{"formula": "P-6m2 WC(10-10) on Pnma BeAl2O4(010), fit 2", "xc": "r2SCAN+rVV10 with HSE06 band edges", "remark": "this method failed a lab check: a barrier's change between two metals on one substrate", "φBn [eV]": 3.81, "φBp [eV]": 4.59}
{"formula": "lithium niobate (112̄0) covered by iridium(001)", "xc": "r2SCAN+rVV10 with HSE06 band edges", "φBn [eV]": 1.35}
{"formula": "Pnma dinickel silicide (101) deposited on P6₃/mmc SrCuAs(112̄0)", "xc": "r2SCAN+rVV10 with HSE06 band edges", "remark": "this method failed a lab check: a barrier's change between two metals on one substrate", "φBn [eV]": 0.51, "φBp [eV]": 0.01}
{"formula": "Al on InGaP2(001)", "xc": "r2SCAN with HSE06 band edges", "remark": "this method failed a lab check: a barrier's change between two contacts on one III–V crystal; this method failed a lab check: a barrier's change between two nitrides or other such compounds on Si or Ge", "φBn [eV]": 0.84, "φBp [eV]": 0.89}
{"formula": "Pbam Ti9Se2(010) on Fm-3m MgO(100)", "xc": "r2SCAN+rVV10 with HSE06 band edges", "remark": "this method failed a lab check: a barrier's change between two metals on one substrate", "φBn [eV]": 2.60, "φBp [eV]": 4.09}
{"formula": "YSn₃/SiGe(001) metal-semiconductor junction", "xc": "r2SCAN with HSE06 band edges", "remark": "this method failed its lab check", "φBn [eV]": 0.36, "φBp [eV]": 0.68}
{"formula": "palladium monosilicide/silicon(001) metal-semiconductor junction, with Ba segregated at the interface", "xc": "r2SCAN with HSE06 band edges", "remark": "this method failed its lab check", "φBn [eV]": 0.43, "φBp [eV]": 0.69}
{"formula": "P2₁/m niobium triselenide (101̄) deposited on Fd3̄m silicon(111)", "xc": "r2SCAN+rVV10 with HSE06 band edges", "remark": "this method failed a lab check: a barrier's change between two metals on one substrate", "φBn [eV]": 0.48, "φBp [eV]": 0.64}
{"formula": "Ca2In on GaAs(001)", "xc": "r2SCAN with HSE06 band edges", "remark": "this method failed its lab check", "φBn [eV]": 0.06, "φBp [eV]": 1.17}
{"formula": "P6₃/mmc vanadium aluminum carbide (0001) deposited on P6₃/mmc indium monoselenide (0001)", "xc": "r2SCAN+rVV10 with HSE06 band edges", "remark": "this method failed a lab check: a barrier's change between two metals on one substrate", "φBn [eV]": 0.46, "φBp [eV]": 0.66}
{"formula": "Cmcm tantalum monoboride (001) deposited on P6₃/mmc molybdenum ditelluride (0001)", "xc": "r2SCAN+rVV10 with HSE06 band edges", "remark": "this method failed a lab check: a barrier's change between two metals on one substrate", "φBn [eV]": 0.25, "φBp [eV]": 0.96}
{"formula": "Fm3̄m cobalt disilicide (110) deposited on Ia3̄ lutetium oxide (110)", "xc": "r2SCAN+rVV10 with HSE06 band edges", "remark": "this method failed a lab check: a barrier's change between two metals on one substrate", "φBn [eV]": 2.17, "φBp [eV]": 3.55}
{"formula": "P63mc MoN(10-10) on P-4m2 InGaP2(001) [zincblende (100)]", "xc": "r2SCAN+rVV10 with HSE06 band edges", "remark": "this method failed a lab check: a barrier's change between two metals on one substrate", "φBn [eV]": 1.11, "φBp [eV]": 0.668}
{"formula": "polar orthorhombic hafnia-structured hafnium oxide (210) covered by silver(111)", "xc": "r2SCAN+rVV10 with HSE06 band edges", "φBn [eV]": 2.69}
{"formula": "P63/mmc Ti(10-11) on Pm-3m BaSnO3(110), fit 3", "xc": "r2SCAN+rVV10 with HSE06 band edges", "remark": "this method failed a lab check: a barrier's change between two metals on one substrate", "φBn [eV]": -0.916, "φBp [eV]": 3.50}
{"formula": "Fm3̄m palladium(111) deposited on P4₁2₁2 tellurium dioxide (101)", "xc": "r2SCAN+rVV10 with HSE06 band edges", "remark": "this method failed a lab check: a barrier's change between two metals on one substrate", "φBn [eV]": 1.91, "φBp [eV]": 2.21}